Computed values

| formula | symmetry | functional | result |
|---|---|---|---|
| monoclinic CuIn2F8 | #12 | r2SCAN+U | mean Bader charge (Cu) 1.50 e; mean Bader charge (In) 2.24 e; mean Bader charge (F) -0.75 e |
| GeP2S6 | R3 | r2SCAN+rVV10 | energy above hull 14 meV/atom; cohesive energy 3.55 eV/atom; density 2.84 g/cm³ |